Simulation summary

compound & symmetry & functional & result \\
\hline
Hf$_2$NiSi$_2$ & Immm & HSE & unit-cell volume 154.9 Å³; number of formula units Z 2 \\
RbZnScF6 & P4/nmm & r²SCAN & cell volume 271.3 Å³; number of atoms in the cell 18 \\